DFT results

ScZnInO₄ (R3m, No. 160); MACE-MPA-0 (machine-learned potential); cell volume (hexagonal axes): 275.0 Å³; number of atoms in the cell: 21; volume per atom: 13.10 Å³
Ta (Pmma); r2SCAN meta-GGA; cell volume: 217.7 Å³; number of atoms in the cell: 12; volume per atom: 18.14 Å³
T-phase silver metaniobate; MACE-MPA-0 (machine-learned potential); cell volume (Z = 2): 127.3 Å³
NaSrCu (Cmcm, No. 63); r2SCAN meta-GGA; cell volume: 386.2 Å³; number of atoms in the cell: 12; volume per atom: 32.18 Å³
Fe₂UO₆ (P-31m, No. 162); r2SCAN meta-GGA; cell volume: 103.0 Å³; number of atoms in the cell: 9
Sn₅GeN₈ (Pm, No. 6); SevenNet-l3i5 (machine-learned potential); cell volume: 231.3 Å³; number of formula units Z: 1; volume per atom: 16.52 Å³
θ-tantalum(III) nitride; DFT (PBEsol); cell volume: 21.26 Å³; number of atoms in the cell: 2
TaNbP₂O₁₀ (Pm, No. 6); DFT (PBEsol); cell volume (14 atoms): 170.6 Å³
InGa2Al3As6 (P3m1); SOGGA11-X; cell volume (12 atoms): 285.5 Å³
ZnCr₃O₄ (Cm, No. 8); r2SCAN meta-GGA; cell volume: 186.1 Å³; number of formula units Z: 2; volume per atom: 11.63 Å³
antimony arsenide (C2/m, No. 12); r2SCAN+rVV10; cell volume (Z = 4): 218.8 Å³
V₂MoIr (Fm-3m, No. 225); r2SCAN+SOC; cell volume: 222.2 Å³; number of formula units Z: 4; volume per atom: 13.89 Å³